| compound | space group | method | result | expt. |
|---|---|---|---|---|
| α-quartz GeO₂ | P3₁21 | r2SCAN | gap slope with pressure 40.8 meV/GPa; calculated gap slope with log volume -1.65 eV; calculated least direct gap slope with log volume -1.02 eV; hydrostatic bulk modulus 40.3 GPa | bulk modulus 39.1 GPa (α-quartz) |
| monoclinic GaInSe₃ | C2/m | r2SCAN+rVV10 shifted to the HSE06 gap | refractive index at long wavelengths 2.80; electronic permittivity 7.83; refractive index at 589 nm 3.29; birefringence at long wavelengths 0.226; birefringence at 589 nm 0.569; onset of direct absorption at 1 per μm 1.60 eV | - |
| monoclinic Ga₅Zn₂Ag₁₂ | C2/m | r2SCAN | states at the Fermi level per eV per atom of its element (Ag 4d) 0.051; states at the Fermi level per eV per atom of its element (Zn 3d) 0.005; states at the Fermi level per eV per atom of its element (Ga 4s) 0.091; states at the Fermi level per eV per atom of its element (Ga 4p) 0.45 | - |
| monoclinic ZnMg₂AsClI₂ | Pm | PBEsol | mean electron mass 0.22 electron masses | - |